formula  space group  method  volume-specific absorption cross-section σ_abs/V of a small sphere in H₂O (400–700 nm) [μm²/μm³]  volume-specific absorption cross-section σ_abs/V of a small sphere in H₂O (700–1350 nm) [μm²/μm³]
AgCa₂Ge₂  C2/m, monoclinic  r2SCAN  12  6.7
GaRh₄Y₄  C2/m, monoclinic  r2SCAN  15  5.2
Al₈Mg₃  C2/m, monoclinic  r2SCAN  3.8  1.4
AlHf₄Sc  C2/m, monoclinic  r2SCAN  16  4.7
Mo₅PtV₆  Immm, orthorhombic  r2SCAN  9.7  3.1
Ir₂La₃Pd₂Sn₄  Immm, orthorhombic  r2SCAN  16  6.7
FeCo7  Immm  r2SCAN  16  4.5
In₂PtY₈  C2/m, monoclinic  r2SCAN  22  5.4
GaMgPt₄Sc₂  P4/mmm, tetragonal  r2SCAN  26  3.0
Ag₇Ga₂Zn₃  Fmmm, orthorhombic  r2SCAN  11  2.0
CaPd₇Te₂  I4/mmm, tetragonal  r2SCAN  20  7.4
La2Pd6Ga  R-3m  r2SCAN  14  6.3
Ba5Si6  Cmmm  r2SCAN  12  8.3
Al₄IrLa₂Pt₃  P4̄m2, tetragonal  r2SCAN  21  5.6
BaGa₆La₂  P6/mmm, hexagonal  r2SCAN  14  6.5
MoRhZr₂  Fm3̄m, cubic  r2SCAN  10  3.9